Benchmark for U2RuC2 (I4/mmm)

Lattice constant c
- measured: 12.57 Å (filled MoSi2 type)
- calculated, GGA-PBEsol: 12.31 Å